crystal & space group & method & absorption cross section per particle volume (C_abs/V) for a small sphere immersed in water, 400 to 700 nm [μm²/μm³] & absorption cross section per particle volume (C_abs/V) for a small sphere immersed in water, 700 to 1350 nm [μm²/μm³] \\
\hline
LaIrBr & P-3m1 & r²SCAN+rVV10 & 11 & 3.3 \\
Nd4MgIr & No. 216 & r2SCAN & 17 & 5.0 \\